Calculated properties

the magnesium zinc tin oxide MgZnSn2O6 (#146) was studied in rigid-ion Morse (force field), where its volume of the conventional unit cell (hexagonal axes) equals 340.1 Å³ and its number of atoms in the cell equals 30.